Computed values

* TlHPO3 (P21/c), holes: HSE06+SOC 300 K Seebeck coefficient when doped to 1e+18 carriers per cubic centimeter 622 uV/K, 300 K Seebeck coefficient when doped to 1e+19 carriers per cubic centimeter 424 uV/K, 300 K Seebeck coefficient when doped to 1e+20 carriers per cubic centimeter 230 uV/K, 300 K Seebeck coefficient when doped to 1e+21 carriers per cubic centimeter 70 uV/K